Computed values

Task: estimate the r2SCAN meta-GGA result for TiB$_2$O$_5$ (space group Pbcn).
Answer: net magnetic moment 0.00 μB per atom